1. Ag2CuTaTe4 [P-42m, no. 111]: HSE06 with spin–orbit coupling 900 K intrinsic carrier concentration 5.8e+15 cm⁻³
2. BiCrF6 [R-3, no. 148]: r²SCAN+U stiffness matrix element C15 -12.1 GPa
3. AlTaO4 [C2/m, no. 12], holes: HSE06 with spin–orbit coupling S (600 K, doping 1e+18 cm⁻³) 796 μV/K, S (600 K, doping 1e+19 cm⁻³) 597 μV/K, S (600 K, doping 1e+20 cm⁻³) 400 μV/K, S (600 K, doping 1e+21 cm⁻³) 210 μV/K
4. BaV2O6 [C222, no. 21], O vacancy (Vac_O), crystallographic site 8l, atomic coordinates 0.17, 0.0, 0.7: DD-RSH-CAM (remark: further charges may be stable) (+/2+) defect level above the top of the valence band 3.24 eV, (+/2+) defect level below the bottom of the conduction band 2.99 eV